DFT results

| crystal | symmetry | method | result |
|---|---|---|---|
| orthorhombic tungsten tin oxide (WSnO4) | Pnna | PET-OMAD-S (machine-learned potential) | volume of the conventional unit cell 325.3 Å³; number of atoms in the cell 24 |
| orthorhombic manganese tin tantalum oxide (MnSn2TaO8) | Cmm2 | PBEsol | unit cell volume 279.8 Å³; number of atoms in the cell 24; volume per atom 11.66 Å³ |
| Nb6SiSb | Pm-3 | r²SCAN | conventional cell volume 140.4 Å³; number of formula units Z 1 |
| Fe3V2O8 | R-3m | r²SCAN | cell volume V (hexagonal axes, 39 atoms) 426.3 Å³; volume per atom 10.93 Å³ |
| monoclinic zirconium molybdenum oxide (ZrMoO5) | P21/c | r2SCAN+rVV10 | volume of the conventional unit cell 341.3 Å³; number of atoms in the cell 28; volume per atom 12.19 Å³ |
| NbCr2C2N | Amm2 | r²SCAN | cell volume 110.1 Å³; number of formula units Z 2; volume per atom 9.178 Å³ |
| triclinic indium niobium selenide (In17NbSe27) | P1 | r2SCAN+rVV10 | unit cell volume 1168 Å³; number of atoms in the cell 45 |
| tetragonal lead ruthenium niobium oxide (Pb2RuNbO6) | P4/mcc | MACE-MPA-0 (machine-learned potential) | volume of the conventional unit cell (20 atoms) 265.6 Å³; volume per atom 13.28 Å³ |
| tetragonal Be1 Ge1 N2 | I-42d | r²SCAN | conventional cell volume (16 atoms) 147.6 Å³ |
| hexagonal Ge | P63/mmc | PBE | volume of the conventional unit cell 77.49 Å³; number of atoms in the cell 4 |
| tetragonal Cu2 F1 O2 | I4/mmm | r²SCAN | conventional cell volume (10 atoms) 135.7 Å³ |
| tetragonal Co-Pt-Ni compound Co2PtNi9 | P4/mmm | EAM (force field) | unit-cell volume 133.2 Å³; number of formula units Z 1 |